Computed values

r2SCAN+rVV10 gives hexagonal PrBr3 (praseodymium(III) bromide) in #176 a field gradient Vzz (Br) of -9.69 ×10²¹ V/m², a field gradient's asymmetry (Br) of 0.53, a quadrupole coupling size (Br) of 72.3 MHz and a highest NQR line (Br) of 37.8 MHz.
r2SCAN+rVV10 shifted to the HSE06 gap predicts that orthorhombic Pr(ClO3)3·2H2O in #19 has a refractive index at 589 nm (along a) of 1.76, a refractive index at 589 nm (along b) of 1.68 and a refractive index at 589 nm (along c) of 1.66.
HSE06 predicts that FeC4O4·2H2O in R-3 has an electronic permittivity of 2.58, a refractive index of 1.61, a birefringence of 0.008, a reflectance below the gap of 0.054 and an electronic polarisability of 15.0 Å³ per formula unit.
r2SCAN+rVV10 with HSE06 band edges predicts that hexagonal YGa2 (11-20) on a hexagonal CdSe (10-10) substrate (remark: this method failed a lab check: a barrier's change between two metals on one substrate) has an electron barrier of 0.0890 eV and a hole barrier of 1.37 eV.
r2SCAN with HSE06 band edges predicts that the YRh2/6H-SiC (0001) interface (remark: this method failed its lab check) has an electron barrier of 1.23 eV and a hole barrier of 1.68 eV.
r2SCAN+rVV10 gives tetragonal NdTeCl in #129 a shear modulus of 34.0 GPa, a Young's modulus of 87.2 GPa, a Poisson ratio of 0.28, a density of 6.29 g/cm³, a hydrostatic bulk modulus of 66.8 GPa and a universal anisotropy index of 0.34.
the RPA on the bulk modulus (on r2SCAN's orbitals) predicts that Ta2SeS2 in P21/m has a bulk modulus by the RPA of 97.7 GPa.
HSE06 gives tetragonal MgCd2HgSe4 in #121 (+2.4% biaxial strain parallel to (001)) a calculated smallest direct gap of 1.411 eV, an energy relative to the unstrained cell of 4.452 meV/atom and a mean in-plane stress, positive in tension of 1.031 GPa.
r2SCAN+rVV10 predicts that monoclinic Cd2NpI8 in #12 has a sizes of spin moments (with spin-orbit coupling, Np) of 3.05 μB.
r2SCAN+rVV10 gives cubic Pt (100) on an orthorhombic AlGaN2 (010) [wurtzite (10-10)] substrate a shortest distance across of 2.06 Å and an interface dipole of 0.753 eV.
PBEsol+DMFT predicts that tetragonal TaMo2CrN2 in #99 has a largest lasting moment of a d shell in the paramagnet of 2.340 μB and a largest instantaneous moment of a d shell of 2.832 μB.
r²SCAN gives orthorhombic AgPtSbS3 in #19 an energy above hull of 11 meV/atom, a cohesive energy of 3.67 eV/atom, a density of 6.50 g/cm³ and a formation energy with spin-orbit coupling of -0.334 eV/atom.
r²SCAN predicts that orthorhombic HgSnSe in #67 (-1% biaxial strain parallel to (001)) has a density of states within about 0.2 eV of the Fermi level of 0.127 states/eV per atom.
Boltzmann equation in r2SCAN+rVV10 predicts that hexagonal NaVW2S6 in #193 (temperature: 300) has a mean lattice thermal conductivity in r2SCAN with dispersion forces at 300 K of 10.1 W/(m K), a lattice thermal conductivity in its worst direction at 300 K by the Boltzmann equation in r2SCAN of 0.80 W/(m K), a ratio of the best direction's lattice thermal conductivity to the worst's at 300 K by the Boltzmann equation in r2SCAN of 18.59, a mean width of the phonons, as a share of their frequency, at 300 K by the Boltzmann equation in r2SCAN of 0.72 % and a share of the lattice thermal conductivity that is tunnelling between modes at 300 K by the Boltzmann equation in r2SCAN of 0.77 %.
r²SCAN predicts that Cu4SbP10 in R3m has a mean interband ε2 from 800 to 2500 nm of 9.9.
r²SCAN predicts that RhPt3 in I4/mmm (remark: metallic, and in good metals electrons carry most of the heat) has an electronic thermal conductivity by Wiedemann Franz at 300 K of 57 W/(m K), a bulk over shear modulus of 2.80, a longitudinal sound speed of 4.42 km/s, a transverse sound speed of 2.18 km/s, a mean sound speed of 2.44 km/s, a Debye temperature of 295 K and a minimum lattice thermal conductivity of 0.80 W/(m K).
r²SCAN predicts that the tetragonal Zr4FePt(111) surface in #97 has a surface energy of 1.84 J/m2.
HSE06 gives a native oxygen interstitial next to oxygen-site sulfur in β-gallium(III) oxide in #12 (remark: S_O–O_i(+2) has rearranged away from the named sites) a binding energy (positive if they attract) (Fermi level at mid-gap) of 1.70 eV.
HSE06 predicts that Mg30ZnVO32 in P4/mmm has a sizes of the largest moments within atomic spheres (V) of 2.23 μB.
HSE06 predicts that lithium in an interstitial position next to a substitutional indium dopant in c-silicon has a net spin moment (charge 0) of 0 μB.
MACE-MPA-0 (machine-learned potential) gives tetragonal SrAgO2 in #123 a bulk modulus of 82 GPa.
DSH gives tetragonal B3N2P in #119 (pressure: 9 GPa) a calculated smallest direct gap of 2.651 eV.
r²SCAN predicts that tetragonal ZrTa4Ir5 in #123 has a mean Bader charge (Zr) of 1.48 e, a mean Bader charge (Ta) of 1.35 e and a mean Bader charge (Ir) of -1.37 e.
r2SCAN+rVV10 predicts that tetragonal HfGeO4 (001) on a hexagonal CdBr2 (0001) [4H polytype] substrate has a work of separation of 0.257 J/m², a shortest distance across of 3.27 Å and an interface dipole of 0.152 eV.
r²SCAN gives tetragonal Pd6GeBi in #123 a quadrupole coupling size (Bi) of 139 MHz and a highest NQR line (Bi) of 23.1 MHz.
r2SCAN+D3(BJ) predicts that monoclinic HfSnS2Se2 in #8 has a lowest optical phonon at the zone centre (negative if imaginary) of 42.63 cm⁻¹.
r²SCAN predicts that rhombohedral EuHf(SO4)3 in #161 has a site moments (Eu) of 6.73 μB.
HSE06 predicts that triclinic Nb2S9 in #2 has a calculated least direct gap of 2.08 eV and a calculated band gap with spin-orbit coupling of 2.04 eV.
r2SCAN+rVV10 gives monoclinic MnZrTe4 in #10 a field gradient Vzz (Mn) of 1.83 ×10²¹ V/m², a field gradient's asymmetry (Mn) of 0.19, a quadrupole coupling size (Mn) of 14.6 MHz, a highest NQR line (Mn) of 4.35 MHz, a field gradient Vzz (Zr) of -3.06 ×10²¹ V/m² and a field gradient's asymmetry (Zr) of 0.91.
r2SCAN+rVV10 with HSE06 band edges predicts that the arsenic vacancy in monoclinic LaAs2 (lanthanum diarsenide) in #14 (lattice site 4e (0.46, 0.15, 0.67), growth environment where the defect forms most readily) (remark: further charges may be stable) has a formation energy with Fermi level at valence band top (charge +1) of 1.69 eV and a formation energy with Fermi level at valence band top (charge 0) of 2.07 eV.
r²SCAN gives tetragonal Y2Pd4ZnGe3 in #115 a unscreened plasma energy of free electrons of 4.47 eV, a least unscreened plasma energy over polarisations of 3.47 eV, a lowest plasmon of 14.85 eV, a plasmonic quality −ε1/ε2 at 633 nm of 0.35, a sunlight absorbed by an opaque piece of 38 % and a daylight through a 10 nm film of 39 %.
r2SCAN shifted to the HSE06 gap gives monoclinic Ag4TeO5 in #15 a calculated onset above band gap of 0.18 eV, an onset of direct absorption at 10 per μm of 2.77 eV, a direct absorption at 589 nm of 6.1 per μm and an efficiency of an ideal solar cell 0.5 μm thick by direct absorption of 26.1 %.